We ran PET-OMat-S (machine-learned potential) on Rh2O3(II)-type In2O3 and found that its volume of the conventional unit cell (20 atoms) is 257.1 Å³ and its volume per atom is 12.86 Å³.

When B2 ScRu [Pm-3m] is calculated with MS2, the volume of the conventional unit cell is 32.52 Å³ and the number of atoms in the cell is 2.

We ran r²SCAN+SOC on BaSrGa2Si2 [P4mm, no. 99] and found that its volume of the conventional unit cell is 158.8 Å³, its number of formula units Z is 1 and its volume per atom is 26.47 Å³.

When zircon-type LuVO4 [I41/amd] is calculated with PBEsol, the volume of the conventional unit cell (24 atoms) is 304.7 Å³ and the volume per atom is 12.70 Å³.

We ran r²SCAN+rVV10 on PtSnS2 [C2/c, no. 15] and found that its volume of the conventional unit cell (Z = 4) is 336.0 Å³ and its volume per atom is 21.00 Å³.

We ran PET-OMat-S (machine-learned potential) on Li2MgThTe4 [P2/m, no. 10] and found that its volume of the conventional unit cell (8 atoms) is 230.7 Å³.

We ran rigid-ion Morse (force field) on Zn2Sn2SiGeO10 [C2, no. 5] and found that its volume of the conventional unit cell is 406.2 Å³ and its number of formula units Z is 2.

When LiF [Fm-3m] is calculated with PBE+D3(BJ), the volume of the conventional unit cell (8 atoms) is 64.78 Å³.

We ran PBEsol on Sc3Se2S2 [C2/m, no. 12] and found that its volume of the conventional unit cell is 301.4 Å³, its number of formula units Z is 2 and its volume per atom is 21.53 Å³.

When IrGaGe [F-43m, no. 216] is calculated with PBEsol, the volume of the conventional unit cell is 204.1 Å³ and the number of atoms in the cell is 12.

We ran HSE06 on Nb6Mo5Ni [Immm] and found that its volume of the conventional unit cell is 387.3 Å³ and its number of formula units Z is 2.

We ran r²SCAN+U on BaFe4O7 [C2/c, no. 15] and found that its volume of the conventional unit cell is 751.2 Å³ and its number of atoms in the cell is 48.

We ran MACE-MPA-0 (machine-learned potential) on MgTaPt2 [P4/mmm, no. 123] and found that its volume of the conventional unit cell (4 atoms) is 64.62 Å³ and its volume per atom is 16.15 Å³.

When Na5VO4 [Pmmn] is calculated with PBE+U, the volume of the conventional unit cell (20 atoms) is 300.8 Å³.

We ran r2SCAN on CaTi2Pt2 [I4/mmm, no. 139] and found that its volume of the conventional unit cell is 200.8 Å³ and its number of atoms in the cell is 10.

We ran SevenNet-0 (machine-learned potential) on Mn2FeNi9 [P4/mmm] and found that its volume of the conventional unit cell (Z = 1) is 134.4 Å³.